| Formula | Space group | Method | Result |
|---|---|---|---|
| Ba12Sr3Mg | P4/mmm | DFT (r2SCAN) | energy above hull (E_hull) 46 meV per atom; atomization energy per atom 1.96 eV/atom; total DOS at the Fermi energy 1.04 per eV per atom; bare linear specific-heat coefficient γb 39.0 mJ/(mol K²); ρ 3.27 g/cm3 |
| InCu2La3 | #123 | DFT (r2SCAN) | energy above hull (E_hull) 68 meV per atom; atomization energy per atom 3.94 eV/atom; total DOS at the Fermi energy 0.80 per eV per atom; bare linear specific-heat coefficient γb 11.40 mJ/(mol K²); ρ 6.91 g/cm3 |
| AlPd2Y | #166 | DFT (r2SCAN) | energy above hull (E_hull) 43 meV per atom; atomization energy per atom 4.90 eV/atom; total DOS at the Fermi energy 0.50 per eV per atom; bare linear specific-heat coefficient γb 4.68 mJ/(mol K²); ρ 7.25 g/cm3 |
| Cu2CoLa3 | #62 | DFT (r2SCAN) | energy above hull (E_hull) 84 meV per atom; atomization energy per atom 4.10 eV/atom; total DOS at the Fermi energy 0.87 per eV per atom; bare linear specific-heat coefficient γb 12.30 mJ/(mol K²); ρ 6.84 g/cm3 |
| In2ZnPtBa | #129 | DFT (r2SCAN) | energy above hull (E_hull) 55 meV per atom; atomization energy per atom 3.41 eV/atom; total DOS at the Fermi energy 0.60 per eV per atom; bare linear specific-heat coefficient γb 7.05 mJ/(mol K²); ρ 8.32 g/cm3; ΔEf with SOC -0.596 eV/atom |
| SnRu2Ce2 | #65 | DFT (r2SCAN) | energy above hull (E_hull) 64 meV per atom; atomization energy per atom 5.32 eV/atom; total DOS at the Fermi energy 0.70 per eV per atom; bare linear specific-heat coefficient γb 8.20 mJ/(mol K²); ρ 9.07 g/cm3; ΔEf with SOC -0.561 eV/atom |
| Mo2Se3S | #187 | r²SCAN+rVV10 | 50 K vibrational entropy 10.8 J/(mol K); 100 K vibrational entropy 42.6 J/(mol K); 200 K vibrational entropy 109.8 J/(mol K); 298 K vibrational entropy 160.2 J/(mol K); 600 K vibrational entropy 259.2 J/(mol K); 1000 K vibrational entropy 334.2 J/(mol K) |
| NpCeLa2N4 | #10 | DFT (r2SCAN) | energy above hull (E_hull) 0.0 meV per atom; atomization energy per atom 6.02 eV/atom; total DOS at the Fermi energy 0.48 per eV per atom; bare linear specific-heat coefficient γb 9.04 mJ/(mol K²); ρ 8.72 g/cm3; ΔEf with SOC -1.601 eV/atom |